Simulation summary

Compound, Case, Method, EA [eV]
Ca3SnSe4, "(110) film, about 12 Å thick ({100} on the underlying cubic axes), with Zn for the outermost Ca", HISS, 4.97